Simulation summary

compound & space group & theory & result \\
\hline
F3 Pt1 & No. 167 & r2SCAN & unit cell volume (hexagonal axes, Z = 6) 329.0 Å³ \\
C$_{5}$H$_{7}$NO$_{3}$ & No. 43 & r2SCAN+rVV10 & unit cell volume (Z = 16) 2268 Å³; volume per atom 8.860 Å³ \\
Ga2S5 & C2/m & LDA & unit cell volume (14 atoms) 278.0 Å³ \\
CaMoO4 & Cmcm & r2SCAN & unit cell volume 395.8 Å³; number of atoms in the cell 24 \\
BaBiN3 & Pm-3m & PBEsol & unit cell volume 82.73 Å³; number of formula units Z 1 \\
Ag1 Cu1 Sn8 & No. 21 & HSE06 & unit cell volume 497.0 Å³; number of formula units Z 2 \\
ReWMoO9 & P2/m & PBE & unit cell volume 180.1 Å³; number of atoms in the cell 12 \\
Ga1 Li1 S2 & No. 47 & PBEsol & unit cell volume (Z = 1) 86.08 Å³ \\
Ge2 Na2 O3 & No. 199 & r2SCAN & unit cell volume (28 atoms) 406.3 Å³ \\
Sb5 Sc6 Te1 & No. 12 & r2SCAN & unit cell volume (Z = 2) 610.3 Å³ \\
Bi2 Cd1 Hg1 Mg2 Na6 O12 & No. 3 & r2SCAN & unit cell volume 298.1 Å³; number of formula units Z 1; volume per atom 12.42 Å³ \\
Ag1 Cu1 Ni1 Sn1 & No. 6 & PBE & unit cell volume (8 atoms) 128.4 Å³ \\
zinc-blende InAs & No. 216 & optB88-vdW & unit cell volume 239.7 Å³; number of atoms in the cell 8 \\
wurtzite CdO & P63mc & SevenNet-l3i5 (machine-learned potential) & unit cell volume 68.45 Å³; number of atoms in the cell 4; volume per atom 17.11 Å³ \\
F1 Ga1 Hf1 N2 & No. 187 & PBEsol & unit cell volume (5 atoms) 60.12 Å³ \\
TaTiAlMo5 & I4mm & HSE06 & unit cell volume (16 atoms) 251.0 Å³ \\
NiPd5 & P4/mmm & r2SCAN & unit cell volume (12 atoms) 171.5 Å³; volume per atom 14.29 Å³ \\
Pd1 V1 W1 & No. 129 & GAM & unit cell volume 89.95 Å³; number of atoms in the cell 6 \\
SiGeO4 & I41md & rigid-ion Morse (force field) & unit cell volume 213.5 Å³; number of atoms in the cell 24 \\
Co1 Mn1 Mo1 O6 & No. 113 & r2SCAN+rVV10 & unit cell volume (Z = 2) 181.6 Å³; volume per atom 10.09 Å³ \\
Ir1 La1 Pd1 Sb2 & No. 129 & r2SCAN & unit cell volume 224.1 Å³; number of formula units Z 2 \\
Cs3 H1 O4 Se1 & No. 215 & r2SCAN & unit cell volume 228.3 Å³; number of formula units Z 1; volume per atom 25.36 Å³ \\
Ag1 Pt1 Sb1 Sn1 & No. 31 & PBE & unit cell volume 173.5 Å³; number of formula units Z 2 \\
Al2 B1 Ga1 P4 & No. 25 & BEEF-vdW & unit cell volume 147.1 Å³; number of formula units Z 1 \\
K2Hg(CN)4 & Fd-3m & optB88-vdW & unit cell volume (Z = 8) 2080 Å³ \\
TiCoGa5 & P4/mmm & PBE & unit cell volume 108.2 Å³; number of atoms in the cell 7 \\
Sc2TaN3 & Pnma & r2SCAN & unit cell volume 261.6 Å³; number of formula units Z 4 \\
Ba1 In3 Mg1 & No. 119 & vdW-DF-C09 & unit cell volume (Z = 2) 288.8 Å³ \\
Ti7Ga2Sn2B8 & Pmn21 & r2SCAN & unit cell volume (38 atoms) 462.8 Å³ \\
Ag1 F8 La2 & No. 12 & r2SCAN & unit cell volume (22 atoms) 364.3 Å³; volume per atom 16.56 Å³ \\
zircon-type ScPO$_{4}$ & No. 141 & PBE+D3 & unit cell volume (24 atoms) 253.4 Å³ \\
Rb3KCe2Se6 & C2/m & r2SCAN+rVV10 & unit cell volume (24 atoms) 790.8 Å³ \\